Calculated properties

Formula  Symmetry  System  Functional  Remark  Result
Ba2Si5N8  Pmn21  -  r2SCAN shifted to the HSE06 gap  -  refractive index at 589 nm for light polarized along a 2.13; index of refraction along b at a wavelength of 589 nm 2.15; refractive index n_c at 589 nm 2.13
Al4N3P  P-43m  +2.25% biaxial strain in the (001) plane  MS0  -  strain energy E_s 8.871 meV per atom; average in-plane stress (tensile positive) 5.051 GPa
NiSb2Se6  C2/m, monoclinic  -  rVV10  -  D(E) averaged from about 0.2 eV below to about 0.2 eV above E_F 0.477 states/eV per atom
ErO2Rb  R-3m, rhombohedral  conduction-band electrons  HSE06  -  absolute Seebeck coefficient S(T = 900 K) at doping level N = 1e+18 cm⁻³ -671 uV/K; absolute Seebeck coefficient S(T = 900 K) at doping level N = 1e+19 cm⁻³ -473 uV/K; absolute Seebeck coefficient S(T = 900 K) at doping level N = 1e+20 cm⁻³ -279 uV/K; absolute Seebeck coefficient S(T = 900 K) at doping level N = 1e+21 cm⁻³ -114 uV/K
G-O7Pr2Si2  -  -  HSE06  4f levels left out  calculated smallest valence-to-conduction band separation at the same k-point 6.85 eV
AuCaGeZn2  I4mm, tetragonal  neutral V_Zn, calculated in a cell of 25 atoms  rev-vdW-DF2  -  D(E) averaged from about 0.4 eV below to about 0.4 eV above E_F 0.392 states/eV per atom
Na4ZnU3N8  R-3m  -  r2SCAN + SOC  -  spin-orbit-induced spin splitting in the valence band 0.00 meV; α (VB spin splitting) 0.00 eV Å; CB spin splitting 0.00 meV; conduction-band spin-splitting coefficient α 0.00 eV Å
MgCm2VO6  C2/m, monoclinic  -  r2SCAN+U  -  ΔE_f -3.21 eV/atom
Rb2KAlH6  Fm-3m  -  r²SCAN  -  ΔE_f -0.32 eV/atom
CdZn3Se2Te2  R3m  (11-20) surface, 10.5 Å film  HSE06  -  surface EA 3.61 eV
CrN2Sc  R-3m, rhombohedral  -  r²SCAN  -  average chromium spin moment with its induced spin polarisation included 2.72 μB
ZnNiF4  Cmmm  -  r2SCAN+U  -  average nickel spin moment with its induced spin polarisation included 2 μB
CuO16S2Sb6  P-1, triclinic  (001)-oriented surface, top layer O, then O and S, from the bulk band edges  r2SCAN+rVV10  -  E_vac − E_VBM 7.15 eV
pseudocubic Si3P4  P-43m  Si vacancy, in the growth that favours it most  r2SCAN with HSE06 band edges  further charges may be stable  defect formation energy ΔH_D,q (q = +3, E_F = E_V) 2.44 eV; defect formation energy ΔH_D,q (q = 0, E_F = E_V) 1.56 eV; defect formation energy ΔH_D,q (q = -1, E_F = E_V) 3.36 eV
F8Ge2Sn  C2/m, monoclinic  valence-band holes  HSE06 + SOC  -  absolute Seebeck coefficient S(T = 600 K) at doping level N = 1e+18 cm⁻³ 778 uV/K; absolute Seebeck coefficient S(T = 600 K) at doping level N = 1e+19 cm⁻³ 580 uV/K; absolute Seebeck coefficient S(T = 600 K) at doping level N = 1e+20 cm⁻³ 381 uV/K; absolute Seebeck coefficient S(T = 600 K) at doping level N = 1e+21 cm⁻³ 183 uV/K
Ta2C(0001)/hexagonal BN(0001) interface  -  -  r2SCAN+rVV10  this method failed a lab check: work of separation  interfacial work of separation 0.80 J/m2
BiCdNa  F-43m, cubic  -  PET-MAD-S 1.6 (machine-learned potential)  -  lowest q = 0 optical phonon frequency ν_opt (minus sign if imaginary) 95.27 1/cm
RbLiCu2(SO4)2(OH)·H2O  Cm, monoclinic  -  r²SCAN  -  b-axis electron effective mass 4.7 mₑ; electron effective mass along a direction 9° from [100] 38 mₑ
Ir2Mg2Y  I4/mmm, tetragonal  -  PBEsol  -  atomic volume 19.2 Å³/atom
Bi7O24SrTi6  P1, triclinic  -  r2SCAN shifted to the HSE06 gap  -  n(0) 2.49; electronic dielectric constant 6.22; optical constant n at 589 nm 2.64; static electronic birefringence 0.130; optical anisotropy Δn (589 nm) 0.215; threshold energy for direct absorption of 1 per micrometer 1.29 eV
Fm-3m Ir(110) on F-43m ZnS(110)  -  -  r2SCAN+rVV10  this method failed a lab check: work of separation  interfacial work of separation 2.63 J/m2
CGe2Mo2Y2  C2/m, monoclinic  -  r²SCAN  -  second-order elastic constant C11 262 GPa; second-order elastic constant C12 124 GPa; second-order elastic constant C13 65.6 GPa; second-order elastic constant C22 193 GPa; second-order elastic constant C23 90.5 GPa; second-order elastic constant C33 230 GPa
amorphous Hf50Lu28La22 oxide  -  -  r2SCAN+rVV10  a learned potential made the glass; this method failed its lab check; its conductivities tend to be low  AF thermal conductivity at 600 K 0.872 W m-1 K-1
BaHg2K2Se4  C2/m, monoclinic  -  r2SCAN+rVV10  -  occupation n_4p per Se atom 5.1; occupied Se 4p band centre relative to the VBM -1.53 eV
RbKCuF6  P312  -  r²SCAN  -  m_e* 40.00 mₑ
NaTb(SO4)2·H2O  P3_121, trigonal  -  r²SCAN  -  ab-plane effective electron mass 0.58 mₑ; c-axis electron effective mass 0.54 mₑ
Al6As6GaIn3Sb4  C2, monoclinic  -  PET-OMat-S+D3(BJ) (machine-learned potential)  -  atomic volume 27.0 Å³/atom
MgNi2O4  I41/amd  -  r²SCAN  -  atomic volume 9.9 Å³/atom
C3H4N2OS  P21/c  -  r2SCAN+rVV10  -  energy separation between the two highest valence bands 0.00 eV
LaVSi3  P63/mmc  -  r²SCAN  -  electric field gradient (EFG) V_zz at lanthanum nuclei 0.65 ×10²¹ V/m²; La-site field-gradient asymmetry parameter 0.00; magnitude of e²qQ/h at the La site 3.22 MHz; highest nuclear quadrupole resonance frequency of lanthanum 0.689 MHz; electric field gradient (EFG) V_zz at vanadium nuclei -0.92 ×10²¹ V/m²; V-site field-gradient asymmetry parameter 0.00
Ge2Mn2Nd  I4/mmm, tetragonal  -  r²SCAN  -  modulus of rigidity 56 GPa; modulus of elasticity in tension 137 GPa
Tl  Im-3m, cubic  -  r²SCAN  -  Re(ε) at 633 nm -16; imaginary part of the dielectric function at 633 nm 18